First-principles data

the lanthanum cobalt bismuth arsenide La2Co4Bi3As in No. 38 was studied in DFT (r2SCAN), where its unit cell volume (Z = 2) equals 438.4 Å³.
the Ca-Zn-In compound Ca5ZnIn4 in No. 123 was studied in PET-OMat-S (machine-learned potential) (remark: doubtful: it relaxed to a cell whose proportions differ from the given one's by over 8%), where its conventional cell volume (Z = 1) equals 279.8 Å³.
Within DFT-PBEsol, Sn7Si2C3 in P3m1 is found to have a unit cell volume of 242.2 Å³ and a number of formula units Z of 1.
Ti2Sr2Sb2OF2 in No. 139 was studied in BLYP, where its cell volume equals 377.6 Å³ and its number of formula units Z equals 2.
Within DFT (r2SCAN), the yttrium bismuth nitride Y3BiN2 in No. 139 is found to have a cell volume V (Z = 2) of 246.6 Å³ and a volume per atom of 20.55 Å³.
Within PET-OMat-S (machine-learned potential), the La-In compound LaIn3 in No. 221 is found to have a cell volume V (Z = 1) of 110.3 Å³ and a volume per atom of 27.58 Å³.
Within PET-OMat-S (machine-learned potential), the Ta-Fe-Ir compound Ta3FeIr4 in No. 65 is found to have a unit-cell volume of 247.0 Å³ and a number of atoms in the cell of 16.
Within DFT-PBE, 3C-SiC in No. 216 is found to have a cell volume (Z = 4) of 84.55 Å³.
Within r²SCAN+rVV10, the ruthenium hafnium silicide Ru2HfSi in No. 225 is found to have a unit cell volume (16 atoms) of 230.4 Å³ and a volume per atom of 14.40 Å³.
Within DFT (r2SCAN), the calcium cobalt nickel silicide CaCoNiSi2 in No. 119 is found to have a volume of the unit cell of 148.9 Å³, a number of formula units Z of 2 and a volume per atom of 14.89 Å³.
BiAsPoS2 in No. 14 was studied in DFT (r2SCAN), where its conventional cell volume equals 589.2 Å³ and its number of formula units Z equals 4.
Within DFT-PBEsol, the niobium vanadium germanide NbV2Ge6 in No. 21 is found to have a unit-cell volume (Z = 2) of 267.4 Å³.
Within DFT-PBEsol, the Nb-Ni-Ag compound NbNi2Ag in No. 123 is found to have a unit-cell volume (Z = 1) of 54.75 Å³.
Within DFT (r2SCAN), the titanium nitride Ti4N in No. 221 is found to have a volume of the unit cell (Z = 1) of 71.80 Å³.
the Ti-Rh-Cu-Ga compound TiRhCuGa in No. 216 was studied in hybrid DFT (HSE06), where its volume of the conventional unit cell (Z = 4) equals 221.4 Å³.
the Nb-Co compound NbCo3 in No. 186 was studied in vdW-DF3-opt2, where its unit cell volume equals 289.4 Å³ and its number of atoms in the cell equals 24.
CaPtO3 in Cmcm was studied in r²SCAN+D4, where its unit-cell volume (20 atoms) equals 226.6 Å³.
Heusler Rh2MnGe in Fm-3m was studied in DFT-PBE, where its volume of the conventional unit cell (Z = 4) equals 223.0 Å³.
VGeSi in No. 43 was studied in MACE-MPA-0 (machine-learned potential), where its unit-cell volume (24 atoms) equals 324.6 Å³ and its volume per atom equals 13.53 Å³.
NaAlSbH in R-3m was studied in DFT (r2SCAN), where its unit cell volume (hexagonal axes) equals 533.3 Å³ and its number of atoms in the cell equals 24.
ordered Cd0.25Zn0.75Te in No. 215 was studied in Stillinger-Weber (force field), where its unit cell volume equals 237.5 Å³ and its number of atoms in the cell equals 8.
the W-Al compound WAl2 in No. 63 was studied in hybrid DFT (HSE06), where its unit-cell volume (12 atoms) equals 179.6 Å³.
Na2H5B in No. 26 was studied in DFT (LDA), where its unit cell volume equals 167.4 Å³ and its number of atoms in the cell equals 16.
Within SevenNet-l3i5 (machine-learned potential), tetragonal InTlTe2 is found to have a unit cell volume of 556.4 Å³ and a number of formula units Z of 4.
AgNbWAl9 in Fmm2 was studied in PET-OMAD-S (machine-learned potential), where its unit cell volume equals 752.5 Å³ and its number of atoms in the cell equals 48.
Within DFT (r2SCAN), MgMo9Zn7Al18Ge in P1 is found to have a unit cell volume of 545.4 Å³ and a number of formula units Z of 1.
Within DFT (r2SCAN), the barium neptunium molybdenum oxide Ba2NpMoO6 in No. 87 is found to have a unit-cell volume (20 atoms) of 304.4 Å³ and a volume per atom of 15.22 Å³.
Within DFT-PBE, β-Ti is found to have a conventional cell volume of 34.33 Å³, a number of atoms in the cell of 2 and a volume per atom of 17.17 Å³.
the calcium arsenide CaAs2 in No. 11 was studied in hybrid DFT (HSE06), where its unit-cell volume equals 138.4 Å³ and its number of formula units Z equals 2.
Within DFT (r2SCAN), gallium β-alumina (Al11GaO17) is found to have a volume of the conventional unit cell (Z = 2) of 616.5 Å³ and a volume per atom of 10.63 Å³.
the barium scandium bismuth nitride Ba2ScBiN6 in No. 123 was studied in HISS, where its volume of the conventional unit cell equals 159.3 Å³ and its number of atoms in the cell equals 10.
rock-salt ZnO in Fm-3m was studied in DFT (LDA), where its cell volume equals 74.32 Å³ and its number of formula units Z equals 4.